Calculated properties

HSE06+D3(BJ) run on ordered GeS₁.₅Se₀.₅ (space group No. 1) finished: calculated band gap = 2.64 eV
r²SCAN run on Au₃GaGe₄Sr₂ (space group No. 115) finished: mean Bader basin volume (Sr) = 18.8 Å³, mean Bader basin volume (Au) = 25.9 Å³, mean Bader basin volume (Ga) = 18.6 Å³, mean Bader basin volume (Ge) = 20.1 Å³